Calculated properties

CrFe3B2 (space group Fmm2) was studied in r²SCAN, where its Cr magnetic moment equals 0.55 μB and its B magnetic moment equals -0.13 μB. orthorhombic Bi₄Ca₄Sr₃ (space group Immm) was studied in r²SCAN+rVV10, where its Ca magnetic moment equals 0.11 μB. trigonal Y₂La₇ (space group P3̄1m) was studied in r²SCAN, where its Y magnetic moment equals 0.56 μB. rhombohedral SnCr₂MnO₆ (space group R3) was studied in r²SCAN+U, where its Mn magnetic moment equals -4.15 μB. Sc2HfAl (space group P4/mmm) was studied in r²SCAN, where its Sc magnetic moment equals 0.33 μB, its Hf magnetic moment equals 0.49 μB and its Al magnetic moment equals -0.04 μB. Within r²SCAN+U, monoclinic Ce₂Rb₅F₁₂ (space group C2/m) is found to have a Ce magnetic moment of 0.49 μB. Within r²SCAN+U+rVV10, trigonal VCuRb₂Br₆ (space group P3̄m1) is found to have a Cu magnetic moment of -0.10 μB and a V magnetic moment of 1.92 μB. tetragonal Cu₄FeSc₅ (space group P4/mmm) was studied in r²SCAN, where its Fe magnetic moment equals 2.48 μB. Within r²SCAN+U, orthorhombic CrLi₅Br₂Cl₆ (space group Cmmm) is found to have a Cr magnetic moment of 2.79 μB. Within r²SCAN, TiCu4Sn (space group F-43m) is found to have a Ti magnetic moment of 1.35 μB and a Cu magnetic moment of 0.04 μB. Within r²SCAN, orthorhombic Ir₄WV₃ (space group Cmmm) is found to have a W magnetic moment of -0.07 μB. Cs2Cd3ScF12 (space group R-3m) was studied in r²SCAN, where its Cd magnetic moment equals 0.08 μB. trigonal Rh₂BiBa₃O₉ (space group P3̄m1) was studied in r²SCAN, where its Rh magnetic moment equals 0.76 μB. Within r²SCAN, cubic Ag₃Sb₄F₂₄ (space group I4̄3d) is found to have an Ag magnetic moment of 0.26 μB. monoclinic GaIrBa₄ (space group C2/c) was studied in r²SCAN, where its Ir magnetic moment equals 0.03 μB and its Ga magnetic moment equals 0.17 μB. Cs5Ce2F12 (space group C2/m) was studied in r²SCAN+U, where its Ce magnetic moment equals 0.49 μB. orthorhombic Pa₂H₂Te₃ (space group Immm) was studied in r²SCAN, where its Pa magnetic moment equals 0.72 μB. monoclinic CoBrF₂ (space group C2/m) was studied in r²SCAN+U+rVV10, where its Co magnetic moment equals 2.63 μB and its F magnetic moment equals 0.09 μB. Within r²SCAN, tetragonal Ni₁₄CrTi (space group P4/mmm) is found to have a Ti magnetic moment of -0.11 μB and a Cr magnetic moment of -2.56 μB. Within r²SCAN, NiIrZnSn (space group F-43m) is found to have a Ni magnetic moment of 0.10 μB and an Ir magnetic moment of 0.06 μB. Within r²SCAN+U, CaMnFeF6 (space group P42nm) is found to have a Mn magnetic moment of 4.25 μB and a Fe magnetic moment of -3.48 μB. Within r²SCAN, tetragonal Fe₅Cr₂SiB₂ (space group P4/mbm) is found to have a Cr magnetic moment of 2.62 μB. Within r²SCAN, tetragonal AgMnLaGe₂ (space group I4̄m2) is found to have a La magnetic moment of 0.03 μB, a Mn magnetic moment of 3.92 μB and a Ge magnetic moment of -0.05 μB. Within r²SCAN+rVV10, C14H12CoN4O5 (space group C2/m) is found to have a Co magnetic moment of 2.53 μB. Within r²SCAN, hexagonal Mn₂Te₃ (space group P6₃/mcm) is found to have a Mn magnetic moment of 4.13 μB and a Te magnetic moment of -0.14 μB. Within r²SCAN, tetragonal Ni₉CrGe₂ (space group P4/mmm) is found to have a Cr magnetic moment of 2.29 μB. monoclinic VK₃Cl₇ (space group Cm) was studied in r²SCAN+U+rVV10, where its V magnetic moment equals 0.99 μB. Within r²SCAN, cubic Co₅NiS₈ (space group F4̄3m) is found to have a Ni magnetic moment of -0.69 μB. monoclinic C₁₀H₁₈N₂NiO₈ (space group P2₁/c) was studied in r²SCAN+rVV10, where its Ni magnetic moment equals 1.68 μB. K4Mg3VF12 (space group Im-3m) was studied in r²SCAN+U, where its V magnetic moment equals 2.26 μB. Within r²SCAN+rVV10, tetragonal UOAt (space group P4/nmm) is found to have a U magnetic moment of 2.36 μB. Within r²SCAN, tetragonal CoMnEuGe₂ (space group I4̄m2) is found to have a Eu magnetic moment of 6.75 μB, a Mn magnetic moment of 3.46 μB, a Co magnetic moment of -1.45 μB and a Ge magnetic moment of -0.07 μB.